DFT results

With r²SCAN+U, we obtain for GaTiIrO5 (Cc) a total magnetic moment of 0.00 μB/formula unit.
Calculations on Mg$_{3}$Mn$_{4}$ScTi$_{4}$O$_{16}$ (P2/m) with r2SCAN yield a total magnetic moment of 0.00 μB/formula unit.
Calculations on Mg$_{3}$Mo$_{2}$O$_{9}$ (P2$_{1}$/m) with r2SCAN yield a total magnetic moment of 0.00 μB/formula unit.
With r2SCAN, we obtain for Cr$_{2}$Co$_{8}$In$_{5}$Ga (I4/mmm) (remark: another spin order may be lower) a total magnetic moment of 10.22 μB/formula unit.